We ran HSE06 hybrid DFT on orthorhombic BiCa2O6V (Cmc2_1) and found that its total spin moment is 0.00 μB/formula unit.
We ran r2SCAN meta-GGA on orthorhombic Cr2Ge (Pmmn) and found that its total spin moment is 0.00 μB/formula unit.
We ran r2SCAN meta-GGA on orthorhombic Ca4In2N (Cmmm) and found that its total spin moment is 0.00 μB/formula unit.
We ran DFT (PBEsol) on tetragonal C2NiU (P4/nmm) and found that its total spin moment is 0.53 μB/formula unit.
When Cs3Ge3BrCl8 (Amm2) is calculated with r2SCAN+rVV10, the total spin moment is 0.00 μB/formula unit.
When rhombohedral CrO13Pb4Sb3 (R3m) is calculated with r2SCAN+U, the total spin moment is 0.00 μB/formula unit.
When CoZn (R-3m) is calculated with r2SCAN meta-GGA, the total spin moment is 1.75 μB/formula unit.
We ran r2SCAN+U on MgFe4TiO8 (C2/m) and found that its total spin moment is 2.00 μB/formula unit.
When trigonal Ba2Fe3O9Sr (P-3m1) is calculated with r2SCAN+rVV10 (remark: another spin order may be lower), the total spin moment is 11.97 μB/formula unit.
We ran DFT (PBE) on tetragonal Ga6Y (P4/nbm) and found that its total spin moment is 0.00 μB/formula unit.
When tetragonal Cu3Ni9O16 (P-4m2) is calculated with r2SCAN meta-GGA (remark: another spin order may be lower), the total spin moment is 3.00 μB/formula unit.
We ran HSE06 hybrid DFT on tetragonal MoSi6Zr (P4/mmm) (remark: another spin order may be lower) and found that its total spin moment is 0.50 μB/formula unit.
We ran DFT (PBEsol) on Tl2HgSnTe4 (I-42m) and found that its total spin moment is 0.00 μB/formula unit.
We ran HSE06 hybrid DFT on orthorhombic Sc6TiZr (Pmm2) (remark: another spin order may be lower) and found that its total spin moment is 3.67 μB/formula unit.
When monoclinic CuFe2O4 (Cm) is calculated with r2SCAN meta-GGA, the total spin moment is 1.00 μB/formula unit.
We ran r2SCAN meta-GGA on cubic FeSiZn2 (Fm-3m) (remark: not the ground state) and found that its total spin moment is 2.15 μB/formula unit.